According to r²SCAN ΔSCF with a full core hole, the HO–Si–O–Si(O)–OH surface dimer under −1% strain has a shift in 2p binding energy of the Si atom on the left of 1.66 eV and a Si 2p binding energy shift of the right atom of 2.17 eV.